DFT results

formula  symmetry  functional  remark  result
CoPb2I6  C2/m  r2SCAN+rVV10  -  unit cell volume 706.0 Å³; number of formula units Z 2; volume per atom 39.22 Å³
Ba6 Si1  P2₁/m  r²SCAN  -  unit cell volume (56 atoms) 3067 Å³
Ge2 Lu2 O7  C2/m  r2SCAN+D3(BJ)  -  unit cell volume 296.2 Å³; number of atoms in the cell 22
Ge1 Sb2 Se2 Te2  I4̄m2  PBE  -  unit cell volume 420.3 Å³; number of formula units Z 2
Cr1 Cs1 I6 Mn1  C2  r2SCAN+U  -  unit cell volume 744.1 Å³; number of formula units Z 2; volume per atom 41.34 Å³
Mg3 S3 Se2 Zn2  R3m  PBEsol  -  unit cell volume (hexagonal axes) 675.7 Å³; number of formula units Z 3
Al9 Cd1 Fe1 Mo1  P6̄m2  PET-OMat-S (machine-learned potential)  -  unit cell volume 202.1 Å³; number of atoms in the cell 12
Ge1 K2 Te4  P2₁/c  HSE06  -  unit cell volume 1107 Å³; number of formula units Z 4
Bi4 O18 Ti9  P1̄  r²SCAN  -  unit cell volume (Z = 2) 960.4 Å³
Au5 Bi1 O5  C2/m  PBEsol  -  unit cell volume (22 atoms) 341.6 Å³
PtAg3  Pm-3m  r²SCAN  -  unit cell volume 66.90 Å³; number of atoms in the cell 4
Al8 Ir1 Ni2 Rh4 Ru1  Imm2  r²SCAN  -  unit cell volume 413.7 Å³; number of formula units Z 2; volume per atom 12.93 Å³
Hf1 Se3  P2₁/m  r2SCAN+D3(BJ)  -  unit cell volume (8 atoms) 187.5 Å³; volume per atom 23.44 Å³
Hf1 Mg1 O3  P4mm  MACE-MPA-0 (machine-learned potential)  doubtful: it relaxed to a cell whose proportions differ from the given one's by over 8%  unit cell volume 74.08 Å³; number of formula units Z 1
Ga2O3  P-3m1  PET-OMat-S (machine-learned potential)  -  unit cell volume 56.28 Å³; number of formula units Z 1
O8 Ti3 Zr1  Cmmm  GFN1-xTB (tight binding)  -  unit cell volume (24 atoms) 234.5 Å³; volume per atom 9.769 Å³
Ba1 F4 Zn1  Cmc2₁  PET-MAD-S 1.6 (machine-learned potential)  -  unit cell volume (Z = 4) 354.1 Å³; volume per atom 14.75 Å³
Cd1 Mg2 Te5 Zn2  C2  r²SCAN  -  unit cell volume 637.6 Å³; number of atoms in the cell 20
Ag2 Rb1 Te2 Tl1  P3̄m1  HSE06  -  unit cell volume 197.4 Å³; number of formula units Z 1
O5 Rh1 Sc2  P3̄c1  r²SCAN  -  unit cell volume 528.5 Å³; number of atoms in the cell 48
alpha-CsCl  Pm-3m  PET-OMAD-S (machine-learned potential)  -  unit cell volume 67.08 Å³; number of formula units Z 1
Al3 In1 N4  R3m  PET-OMAD-S (machine-learned potential)  -  unit cell volume (hexagonal axes) 280.1 Å³; number of atoms in the cell 24
S2 Si1  Pnnm  rSCAN  -  unit cell volume (6 atoms) 102.5 Å³
H5 In1 Na2  P4/mmm  PBEsol  -  unit cell volume (8 atoms) 115.4 Å³